{"compound": "BSe", "system": "sheet, two layers, parallel, Se over B", "method": "rVV10", "interlayer binding energy of the bilayer [J/m2]": 0.346}
{"compound": "InSb2Te4", "system": "2D form, 2L, parallel, top-layer Te over bottom-layer Sb", "method": "optPBE-vdW", "interlayer binding energy of the bilayer [J/m2]": 0.329}
{"compound": "Ga2TeSe", "system": "sheet, two layers, turned 180°, Se over a hollow", "method": "r2SCAN+D3(BJ)", "interlayer binding energy of the bilayer [J/m2]": 0.248}